Calculated properties

r2SCAN with HSE06 band edges run on delafossite AlAgO2 (R-3m, no. 166), Ag-site vacancy, μi fixed by the host's decomposition phases finished: defect formation enthalpy with the Fermi energy at midgap = 0.83 eV
r2SCAN+rVV10 run on orthorhombic CaBr2 finished: calculated Eg = 5.1 eV
r2SCAN+rVV10 run on NaLaSn2Se4 (P2/m) finished: unsigned quadrupole coupling constant (QCC) of La = 23.1 MHz, highest La NQR frequency = 4.91 MHz
DFT (r2SCAN) run on Cu2Pt2Ta (C2/m, no. 12) finished: L* (CIELAB colour) = 79, CIELAB a* (+ red, − green) = 0.00, b* = 2, CIELAB chroma C* = 2
DFT-LDA run on Cu2AgPSe4 (100) (I-42m, no. 121), slab thickness = 5.7 Å finished: conduction band minimum below the vacuum level = 3.9 eV
r2SCAN+rVV10 with HSE06 band edges run on In2ZnTeSe3 (P1, no. 1), Zn-site vacancy finished: transition level ε(-/2-) measured from the VBM = 0.96 eV, transition level ε(-/2-) measured down from the CBM = 0.70 eV
DFT (r2SCAN) run on AgMg16La2 (R3m, no. 160), neutral Ag-site vacancy, Ag-rich limit finished: formation energy without structural relaxation = 1.45 eV, change in total magnetization = 0.0 μ_B
DFT (r2SCAN) run on AuAgSb (P4/nmm, no. 129) finished: a = 4.428 angstrom, c lattice constant = 6.553 angstrom, calculated density = 11.03 g/cm3, average nearest-neighbor distance = 2.833 angstrom, mean nearest-neighbour (NN) distance of gold for a coordination number of 12 = 2.979 angstrom